Task: estimate the r²SCAN result for Br₂S₂Ta (Fddd, orthorhombic).
Answer: unit cell volume 1985 Å³ and number of formula units Z 16

Task: estimate the r²SCAN result for BaNi₃O₆ (P3̄1m, trigonal).
Answer: unit cell volume (Z = 1) 128.3 Å³ and volume per atom 12.83 Å³

Task: estimate the r²SCAN result for BeCu₃ScTe₄ (P4̄3m, cubic).
Answer: unit cell volume 213.8 Å³ and number of formula units Z 1

Task: estimate the TM result for CdN₂Si (I4̄2d, tetragonal).
Answer: unit cell volume (Z = 4) 188.7 Å³ and volume per atom 11.79 Å³

Q: What does PBE+D3 give for KS₈Sb₅ (Pc, monoclinic)?
A: The unit cell volume (56 atoms) is 1392 Å³.

Q: What does PBEsol give for Cr₅Ni₃ (Cmmm, orthorhombic)?
A: The unit cell volume is 173.1 Å³ and the number of formula units Z is 2.

Q: What does r²SCAN give for MoN (molybdenum mononitride) (R3̄m, rhombohedral)?
A: The unit cell volume (hexagonal axes) is 542.2 Å³, the number of atoms in the cell is 54 and the volume per atom is 10.04 Å³.

Q: What does PBE give for Na₂OTe (P31m, trigonal)?
A: The unit cell volume (Z = 3) is 289.2 Å³.

Q: What does SevenNet-0 (machine-learned potential) give for TaGeSi (I4mm)?
A: The unit cell volume (Z = 2) is 95.35 Å³ and the volume per atom is 15.89 Å³.

Task: estimate the r²SCAN result for Fe₈Nb₃Zn (P3m1, trigonal).
Answer: unit cell volume (12 atoms) 160.7 Å³ and volume per atom 13.39 Å³

Q: What does r²SCAN give for Ga₃La₅ (P4/ncc, tetragonal)?
A: The unit cell volume (32 atoms) is 962.2 Å³ and the volume per atom is 30.07 Å³.

Q: What does PBE give for B₂CMn₂V (Cmmm, orthorhombic)?
A: The unit cell volume is 102.5 Å³ and the number of atoms in the cell is 12.